{"formula": "RbKRhCl6", "sg": "P312", "xc": "r2SCAN+rVV10 shifted to the HSE06 gap", "no(589 nm)": 2.06, "c-axis refractive index at 589 nm": 4.02}
{"formula": "RbFeAs2O7", "sg": "P-1", "xc": "r2SCAN+U", "average Bader volume of Rb [Å^3]": 26.6, "average Bader volume of Fe [Å^3]": 7.5, "average Bader volume of As [Å^3]": 7.9, "average Bader volume of O [Å^3]": 16.0}